Simulation summary

BiYOS2 (space group P4/nmm); r2SCAN+rVV10; ΔE_f: -2.0 eV/atom
ThCu6Sr5O12 (space group C2/m); r2SCAN; ΔE_f: -2.1 eV/atom
Sc4AsS3 (space group I4/mmm); r2SCAN; ΔE_f: -2.0 eV/atom
Ar2K3F3 (space group I4/mmm); r2SCAN+rVV10; ΔE_f: -2.2 eV/atom
AuLaSb (space group P63/mmc); r2SCAN; ΔE_f: -1.1 eV/atom
Re2Nb (space group P-3m1); PET-OMAD-S (machine-learned potential); ΔE_f: 0.0 eV/atom
Cd2PtLi (space group Fm-3m); r2SCAN; ΔE_f: -0.5 eV/atom
AlGaSc3N5 (space group Cm); PBEsol; ΔE_f: -1.5 eV/atom